First-principles data

Li2MgSnTe4 (P2/m, monoclinic) by GGA-PBEsol -> formation energy -0.6 eV/atom
PdPtZn6 (Fmmm, orthorhombic) by r²SCAN -> Pd 4d partial density of states at the Fermi level per eV per Pd atom 0.14, Pt 5d partial density of states at the Fermi level per eV per Pt atom 0.17, Zn 3d partial density of states at the Fermi level per eV per Zn atom 0.008
La3(SeO3)4F (P63mc, hexagonal) by r2SCAN + spin-orbit coupling -> spin-orbit-induced spin splitting in the valence band 9 meV, CB spin splitting 0.00 meV
Zr6In2N (Fm-3m, cubic) by HSE -> calculated bandgap 0.0 eV
LaNi2PN (Cmcm, orthorhombic) by r²SCAN -> N(EF) 0.62 per eV per atom
RhGeTe3 (R-3), Rh vacancy by r2SCAN+rVV10 with HSE06 band edges (remark: further charges may be stable) -> (0/1−) level relative to the valence band maximum 0.07 eV, (0/1−) level's depth below the conduction band minimum 0.52 eV, (1−/2−) level relative to the valence band maximum 0.51 eV, (1−/2−) level's depth below the conduction band minimum 0.09 eV
MgAlInSiO6 (R3, rhombohedral) by r²SCAN -> average volume per atom 10 Å3/atom
MgY2HfO6 (R-3, rhombohedral), using the MgLa2HfO6 cell parameters by HSE -> calculated bandgap 5.8 eV
InVO4 (I41/a) by HISS -> calculated smallest valence-to-conduction band gap at the same k-point 4.199 eV
Li2HfF6 (lithium hexafluorohafnate) (P-31m, trigonal) by r²SCAN -> Fröhlich effective mass for holes 5.5 m_e, electron Fröhlich mass 5.4 m_e
UTe4Br5 (P-1, triclinic) by r2SCAN+rVV10 shifted to the HSE06 gap -> n(589 nm, E nearly ⊥ ac) 2.61, principal refractive index at 589 nm (axis inclined 26° to c) 2.76, index of refraction at 589 nm along a principal axis tilted 11° from a 3.10
LaAmI4 (C2/c) by HSE -> calculated smallest direct band-gap energy Eg,dir 0.55 eV
Mg2Cu3Si (R-3m, rhombohedral) by SCAN -> density of electronic states g(E) within roughly 0.2 eV on either side of the Fermi level 0.241 states/eV per atom
LiLu2CuSe4 (1 0 1) (Pm, monoclinic) by r2SCAN+rVV10 -> surface energy γ 0.6 J m-2
(NH4)2CuBr4·2H2O (P42/mnm, tetragonal) by r2SCAN+rVV10 -> DOS effective mass md* of the conduction band 13 m_e, NC (300 K) 1.1e+21 per cm³, gap to the next-higher conduction band in the same spin channel 0.00 eV, exchange splitting between the conduction band minima of the two spin channels 2.99 eV, mh* 1.6 m_e, hole density-of-states effective mass 0.95 m_e
La2RhPd2 (Amm2, orthorhombic) by r²SCAN -> reflectance dip wavelength 570 nm, minimum reflectance of the dip 47 %
Rb4AgAuSb2 (C2/m) by r2SCAN+rVV10 -> Vzz at the Sb nucleus -11.9 ×10²¹ V/m², EFG asymmetry parameter η at the Sb site 0.71, unsigned quadrupole coupling constant (QCC) of Sb 157 MHz, Sb NQR frequency ν_NQR (highest line) 43.5 MHz
ordered Ag3Ga0.5Al0.5 (P4/mmm, tetragonal) by r²SCAN -> distance between nearest silver atoms 2.85 Å, minimum silver–aluminum bond distance d_min 2.85 Å, minimum silver–gallium bond distance d_min 2.85 Å
Na2Cu2ThSe4 (C2/m, monoclinic) by r²SCAN -> conduction-band effective mass 0.79 m_e
ordered CdTe0.25S0.75 (R3m, rhombohedral) by r2SCAN+rVV10 -> N(EF) with SOC 0.003 per eV per atom
Mg(0001) [P63/mmc] covered by Pd2B(101) [Pnnm], coincidence cell 4 by r2SCAN+rVV10 -> work of separation per unit area 2.74 J m-2, shortest interfacial contact distance 2.49 Å, ΔΦ (Pd2B relative to Mg) 1.18 eV
Zn3TeS2 (Cc, monoclinic), Zn-site Ce, Wyckoff position 4a at (0.04, 0.24, 0.5), chemical potentials most favourable to the defect by r2SCAN with HSE06 band edges (remark: further charges may be stable) -> midgap formation energy 1.11 eV
LiBaAs (P-6m2, hexagonal), Ba-site K, Δμ at the growth limit of lowest defect ΔHf by r2SCAN+rVV10 with HSE06 band edges -> defect formation energy at the valence band maximum (q = 0) 1.21 eV, defect formation energy at the valence band maximum (q = -1) 1.22 eV
Y3Te2Se2 (C2/m) by r2SCAN+rVV10 -> density 5.37 g/cm³, formation energy ΔEcp relative to the most competing phases 16 meV atom⁻¹, cohesive energy per atom 5.26 eV/atom, Fermi-level density of states 0.32 per eV per atom
ThAsTe (P4/nmm, tetragonal) by r2SCAN+rVV10 -> B0 82 GPa
Na6BeS4 (P63mc, hexagonal) by r²SCAN -> average self-force constant of Na 42 N/m, average self-force constant of Be 98 N/m, average self-force constant of S 90 N/m
La2ZnPdO6 (P21/c, monoclinic), La antisite on the Zn site, atomic chemical potentials pinned by the products of host decomposition by r2SCAN with HSE06 band edges (remark: further charges may be stable) -> midgap formation energy 2.03 eV
P63mc AlN(11-20) on Pca21 Bi2MoO6(120) by r2SCAN+rVV10 with HSE06 band edges -> valence band offset Ev(AlN) − Ev(Bi2MoO6) 0.90 eV, conduction band offset Ec(AlN) − Ec(Bi2MoO6) 3.50 eV
Sr2CaI6 (C2/m), sheet, 2 layers by vdW-DF2 -> cleaving energy 0.2 J m-2
C9H10NO12Pr (P-1, triclinic) by r2SCAN+rVV10 (remark: 4f levels left out) -> hydrostatic pressure coefficient of the energy gap -34.6 meV/GPa, calculated derivative of the band gap with respect to ln V 1.00 eV, calculated change in the smallest direct energy gap per unit volumetric strain 0.90 eV, K 28.9 GPa
Ni2IrPt (R-3m, rhombohedral) by r²SCAN -> density 16.07 g/cm³, cohesive energy per atom 5.53 eV/atom, Fermi-level density of states 0.896 per eV per atom
CaAg2SiSe3S (P1, triclinic) by MACE-MPA-0 (machine-learned potential) -> B0 18 GPa